PET-OMat-S (machine-learned potential) run on Cs₂K₃CuBi₂ (space group R3m, no. 160) finished: conventional cell volume (hexagonal axes) = 1016 Å³, number of formula units Z = 3
r2SCAN run on Mg₂AuAl (space group P6₃/mmc, no. 194) finished: volume of the conventional unit cell (8 atoms) = 148.4 Å³
PBEsol run on BaZn₃Ga (space group I4mm, no. 107) finished: cell volume V = 211.2 Å³, number of formula units Z = 2, volume per atom = 21.12 Å³
r2SCAN+rVV10 run on actinium triiodide (space group P6₃/m, no. 176) finished: unit cell volume (Z = 2) = 334.5 Å³, volume per atom = 41.81 Å³